| formula | space group | method | result |
|---|---|---|---|
| LaMg2Sn2 | P4/mmm | r2SCAN meta-GGA | unit cell volume 134.1 Å³; number of formula units Z 1; volume per atom 26.82 Å³ |
| In3GaP3As | No. 38 | HSE06 hybrid DFT | unit cell volume (16 atoms) 399.8 Å³; volume per atom 24.98 Å³ |
| Ge2Sn5Si | No. 35 | r2SCAN meta-GGA | unit cell volume 507.1 Å³; number of formula units Z 2; volume per atom 31.69 Å³ |
| Pt2Al | No. 139 | DFT (PBEsol) | unit cell volume (6 atoms) 86.42 Å³ |
| LaHCl2 | No. 160 | r²SCAN+D3(BJ) | unit cell volume (hexagonal axes) 272.7 Å³; number of atoms in the cell 12 |
| CdHgTe2 | No. 156 | PET-OMat-S (machine-learned potential) | unit cell volume 293.5 Å³; number of atoms in the cell 8 |
| In2SnTe5 | No. 1 | PET-MAD-S 1.6 (machine-learned potential) | unit cell volume (Z = 1) 320.7 Å³; volume per atom 40.09 Å³ |
| GeSiO4 | No. 109 | PBE+D3(BJ) | unit cell volume 211.5 Å³; number of formula units Z 4; volume per atom 8.812 Å³ |
| CsMnFeSe3 | No. 20 | r²SCAN+rVV10 | unit cell volume (24 atoms) 647.5 Å³ |
| IrAsTe | P213 | r2SCAN meta-GGA | unit cell volume 238.8 Å³; number of atoms in the cell 12 |
| TiTa2NbB4 | No. 25 | r2SCAN meta-GGA | unit cell volume (Z = 1) 88.72 Å³ |
| alpha-manganese arsenide | No. 194 | AM05 | unit cell volume (4 atoms) 58.36 Å³ |
| Mg3ZnSi2O8 | P-3m1 | DFT (PBEsol) | unit cell volume 146.4 Å³; number of formula units Z 1 |
| Ta4InSnC2 | No. 187 | GAM | unit cell volume (8 atoms) 123.4 Å³ |
| SrMgZnSb2 | No. 36 | DFT (PBEsol) | unit cell volume (20 atoms) 529.3 Å³ |
| ZrHf3O8 | No. 10 | DFT (PBEsol) | unit cell volume 149.2 Å³; number of atoms in the cell 12 |
| Cs5GdO4 | C2 | DFT (PBE) | unit cell volume 596.0 Å³; number of atoms in the cell 20; volume per atom 29.80 Å³ |
| CoNiGeSi | P21 | DFT (PBE) | unit cell volume (Z = 2) 95.80 Å³ |
| Y3Co2Al9 | No. 71 | r2SCAN meta-GGA | unit cell volume 498.4 Å³; number of formula units Z 2; volume per atom 17.80 Å³ |
| MgTiRhTl | F-43m | TM | unit cell volume (16 atoms) 269.4 Å³ |
| 2H-YCuO2 | - | DFT (PBE) | unit cell volume (Z = 2) 125.1 Å³ |
| InGa2Sb3 | No. 44 | PET-MAD-S 1.6 (machine-learned potential) | unit cell volume (Z = 2) 370.1 Å³ |
| CuAuCdSiTe4 | I-4 | r2SCAN meta-GGA | unit cell volume (16 atoms) 469.7 Å³; volume per atom 29.36 Å³ |
| β-tantalum | No. 136 | DFT (PBEsol) | unit cell volume (30 atoms) 542.0 Å³; volume per atom 18.07 Å³ |
| LaMoN3 | No. 57 | r2SCAN meta-GGA | unit cell volume (Z = 4) 297.2 Å³; volume per atom 14.86 Å³ |
| Fe12Co3Ni | No. 221 | r2SCAN meta-GGA | unit cell volume (Z = 1) 183.6 Å³ |
| γ-CuBr | F-43m | r2SCAN meta-GGA | unit cell volume (Z = 4) 180.4 Å³ |
| potassium tetrafluoromanganate(III) | No. 148 | r²SCAN+U | unit cell volume (hexagonal axes, 54 atoms) 819.2 Å³; volume per atom 15.17 Å³ |
| LaNiNb2O7Br | No. 123 | DFT (PBEsol) | unit cell volume (12 atoms) 172.2 Å³ |
| niningerite (magnesium sulfide) | - | PBE+D3 | unit cell volume 140.2 Å³; number of formula units Z 4; volume per atom 17.53 Å³ |
| LaIn2Al | No. 123 | PET-OMAD-S (machine-learned potential) | unit cell volume (4 atoms) 97.71 Å³ |
| Mn11Ta4O21 | No. 165 | r²SCAN+U | unit cell volume 849.6 Å³; number of formula units Z 2 |